Simulation summary

r2SCAN meta-GGA gives Bi2OS2 [C2/m, no. 12] a mean separation ⟨d⟩ between bismuth and its 3 closest neighbors of 2.450 Å.